DFT results

When C8H9CuF8N4Sb [P4/nmm] is calculated with r2SCAN+rVV10, the bulk modulus B is 35.0 GPa. When CaSiN2 [Pbca] is calculated with r2SCAN, the bulk modulus B is 142 GPa. When Ag2SeF6 [C2/m] is calculated with r2SCAN, the bulk modulus B is 28.6 GPa. When Al2SnO4 [Ama2] is calculated with r2SCAN, the bulk modulus B is 64.7 GPa. When Ag3Sb4F24 [I-43d, no. 220] is calculated with r2SCAN, the bulk modulus B is 23.0 GPa. When La4YN4 [C2/m, no. 12] is calculated with r2SCAN, the bulk modulus B is 78.3 GPa.